Computed values

* cobalt metastannate in No. 148: DFT-r2SCAN magnetic moment 0.00 μB/formula unit
* MnTcBr2Cl4 in C2: r2SCAN+U magnetic moment 0.00 μB/formula unit
* NiPdFe in No. 107: DFT-r2SCAN magnetic moment 4.11 μB/formula unit
* NbTi2PbO6 in No. 123: DFT-PBE (remark: doubtful; another spin order may be lower) magnetic moment 2.64 μB/formula unit
* Ca2MgZnAs2Cl2 in P3m1: DFT-r2SCAN magnetic moment 0.00 μB/formula unit
* Mo2Cu2KCl9 in No. 174: DFT-r2SCAN magnetic moment 0.00 μB/formula unit
* Sb2TeSe2 in No. 166: r2SCAN+D4 magnetic moment 0.00 μB/formula unit
* ZrCuRbSe3 in No. 63: r2SCAN+rVV10 magnetic moment 0.00 μB/formula unit
* TaAgCs2Te4 in No. 5: r2SCAN+rVV10 magnetic moment 0.00 μB/formula unit
* CoRh in No. 166: WC (remark: another spin order may be lower) magnetic moment 2.24 μB/formula unit
* Pd2AuCd in P4/mmm: DFT-r2SCAN magnetic moment 0.00 μB/formula unit
* Y9Sc2Ga3S21 in R3: DFT-HSE06 magnetic moment 0.00 μB/formula unit
* TiCdGeO5 in No. 9: DFT-r2SCAN magnetic moment 0.00 μB/formula unit
* IrLaC in No. 198: DFT-PBE magnetic moment 0.00 μB/formula unit
* LiAsTeSe in Cm: DFT-r2SCAN magnetic moment 0.00 μB/formula unit
* caesium lead bromide in No. 63: DFT-r2SCAN magnetic moment 0.00 μB/formula unit
* MnCr2TiO8 in No. 8: r2SCAN0 (remark: another spin order may be lower) magnetic moment 7.00 μB/formula unit
* PtP2H2 in No. 227: r2SCAN+rVV10 magnetic moment 0.00 μB/formula unit
* CrNb2N3 in No. 71: DFT (LDA) (remark: another spin order may be lower) magnetic moment 2.39 μB/formula unit
* Ti9Nb3Sn3C8As3 in Pm: DFT-PBEsol magnetic moment 0.00 μB/formula unit
* CdHgSi2P4 in No. 82: DFT-HSE06 magnetic moment 0.00 μB/formula unit
* YGe3 in No. 189: DFT-r2SCAN magnetic moment 0.00 μB/formula unit
* NiCo3Te4O4 in No. 107: HSE12s (remark: doubtful: the cell isn't fully relaxed; another spin order may be lower) magnetic moment 10.92 μB/formula unit
* Sn4Ni6YGe2 in No. 191: DFT-PBE magnetic moment 0.00 μB/formula unit